Compound  Symmetry  Method  Remark  Result
ordered In0.75Al0.25P  I-42m  DFT-PBEsol  -  unit cell volume 766.5 Å³; number of atoms in the cell 32
Al3InTe4  I-42m  MS0  -  unit cell volume 449.5 Å³; number of atoms in the cell 16
Y3Rh2  P4/mbm  DFT-PBEsol  -  unit cell volume 220.5 Å³; number of formula units Z 2
AlGa4PAs4  R3m  GFN1-xTB (tight binding)  -  cell volume V (hexagonal axes, 30 atoms) 696.1 Å³; volume per atom 23.20 Å³
Ag2CdSnSTe3  P1  DFT-PBEsol  -  unit cell volume 242.2 Å³; number of atoms in the cell 8; volume per atom 30.28 Å³
Mo3WS8  Pmm2  vdW-DF-C09  -  unit cell volume 208.1 Å³; number of formula units Z 1
yttrium phosphate  P6222  DFT-PBEsol  -  unit-cell volume 367.1 Å³; number of atoms in the cell 18; volume per atom 20.40 Å³
VCr2InB4  Pmmm  N12  -  volume of the unit cell 76.51 Å³; number of atoms in the cell 8; volume per atom 9.564 Å³
Au2CdSiSe2Te2  Fmm2  SG4  -  unit cell volume (32 atoms) 873.8 Å³; volume per atom 27.31 Å³
BST50  Fm-3m  MACE-MPA-0 (machine-learned potential)  -  cell volume 508.0 Å³; number of atoms in the cell 40
Ca4GeTe4Se  I4  DFT-r2SCAN  -  unit cell volume 617.5 Å³; number of atoms in the cell 20
Zn2ZrTiO6  C2/m  rigid-ion Morse (force field)  -  volume of the conventional unit cell (20 atoms) 248.9 Å³
HOF  P212121  r2SCAN+D4  -  unit cell volume (12 atoms) 105.3 Å³
Co4CuIn  F-43m  DFT-r2SCAN  -  cell volume V (Z = 4) 309.7 Å³; volume per atom 12.91 Å³
TiNb2Zn6  P6/mmm  DFT-PBEsol  -  unit-cell volume 133.8 Å³; number of atoms in the cell 9
Ga4SiO8  C2/m  DFT-r2SCAN  -  volume of the unit cell (Z = 2) 271.7 Å³
lutetium oxychloride  P4/nmm  r2SCAN+D4  -  unit cell volume (6 atoms) 95.58 Å³; volume per atom 15.93 Å³
cubic Laves phase ScAl2  -  DFT-r2SCAN  -  cell volume 431.6 Å³; number of formula units Z 8; volume per atom 17.98 Å³
Sc2SnS4  C2/m  r2SCAN+rVV10  -  cell volume (14 atoms) 321.4 Å³; volume per atom 22.96 Å³
LaNiO3  R-3c  DFT-r2SCAN  doubtful  unit cell volume (hexagonal axes) 337.9 Å³; number of atoms in the cell 30
LaCuZn2Ge  Imm2  PET-OMat-S (machine-learned potential)  -  volume of the unit cell (Z = 2) 190.9 Å³
MnFe5Sn2  Amm2  DFT-PBEsol  -  conventional cell volume (Z = 2) 211.6 Å³
MnBi2O6  P42/mnm  PBE+U  -  unit cell volume 246.6 Å³; number of formula units Z 2
Tc2ZnSi2  I4/mmm  DFT-PBEsol  -  conventional cell volume 131.3 Å³; number of formula units Z 2